{"compound": "orthorhombic LiAg₂Sb", "space_group": "#59", "method": "r2SCAN, from the Fermi surface", "mean plasma frequency [eV]": 1.83}